Computed values

Compound & Space group & Theory & Average volume per atom [Å³ per atom] \\
\hline
hexagonal Al$_{2}$Hf & P6/mmm & PET-MAD-S 1.6 (machine-learned potential) & 17.4 \\